Computed values

At the r2SCAN level, LiZnAlAs₂ (P4̄m2) shows a unit-cell volume (Z = 1) of 96.55 Å³.
At the Stillinger-Weber (force field) level, CdZnSe2 (P-4m2) shows a unit-cell volume (4 atoms) of 100.4 Å³.
At the PET-OMat-S (machine-learned potential) level, Ru₂CoSn (F4̄3m) shows a unit-cell volume (Z = 4) of 239.4 Å³.
At the MS2 level, orthorhombic AgNbO₃ (Pbcm) shows a unit-cell volume (Z = 8) of 486.8 Å³.
According to GFN1-xTB (tight binding), C (R3̄m) has a unit-cell volume (hexagonal axes) of 104.4 Å³ and a number of atoms in the cell of 12.
According to r2SCAN, CaYAuTe3 (Cmcm) has a unit-cell volume (Z = 4) of 707.1 Å³.
According to r²SCAN+D4, (PBr₄)(IBr₂) (P4̄2₁m) has a unit-cell volume (Z = 2) of 606.9 Å³ and a volume per atom of 37.93 Å³.
At the r²SCAN+rVV10 level, ordered Hf₀.₅Ti₀.₅O₂ (P2₁2₁2) shows a unit-cell volume (12 atoms) of 133.9 Å³ and a volume per atom of 11.16 Å³.
According to r²SCAN+rVV10, NaGeBr₃ (Cmcm) has a unit-cell volume of 539.6 Å³, a number of formula units Z of 4 and a volume per atom of 26.98 Å³.
According to vdW-DF2, Sn₂Ge₄SiC (Fmm2) has a unit-cell volume (Z = 4) of 796.6 Å³ and a volume per atom of 24.89 Å³.
According to r2SCAN, YNi₂GeP (I4mm) has a unit-cell volume of 148.7 Å³ and a number of formula units Z of 2.
At the PET-OMAD-S (machine-learned potential) level, Sn₃Te₂S₂ (C2/m) shows a unit-cell volume (14 atoms) of 392.8 Å³.
According to EAM (force field), Pd₂AuCu₂ (C2/m) has a unit-cell volume of 141.5 Å³ and a number of formula units Z of 2.
At the SevenNet-l3i5+D3(BJ) (machine-learned potential) level, KLiTa₂O₆ (R3) shows a unit-cell volume (hexagonal axes) of 371.6 Å³, a number of formula units Z of 3 and a volume per atom of 12.39 Å³.
At the r²SCAN+rVV10 level, LiNiI3 (P6322) shows a unit-cell volume of 288.1 Å³ and a number of atoms in the cell of 10.
At the PBE level, ordered Zr₀.₅Ti₀.₅O₂ (P4/nbm) shows a unit-cell volume (12 atoms) of 129.0 Å³ and a volume per atom of 10.75 Å³.